* hexagonal KAlTiO4 (space group P63, no. 173): r2SCAN meta-GGA mean atomic volume 16.4 Å^3/atom
* Y4Pt3Ge4 (space group C2/m): r2SCAN meta-GGA mean atomic volume 19.8 Å^3/atom